Calculated properties

Y6PdCu5 (Cmmm) was studied in DFT (r2SCAN), where its unit-cell volume equals 501.6 Å³ and its number of formula units Z equals 2.